Formula, Space group, Theory, Remark, Ratio of the best direction's lattice thermal conductivity to the worst's at 300 K by the Boltzmann equation in r2SCAN, Lattice thermal conductivity in its worst direction at 300 K by the Boltzmann equation in r2SCAN [W/(m K)], Mean lattice thermal conductivity in r2SCAN at 300 K [W/(m K)]
Li2MnV(PO4)2, P21/m, Boltzmann equation in r²SCAN, without scattering by spins, 1.27, 2.47, 2.79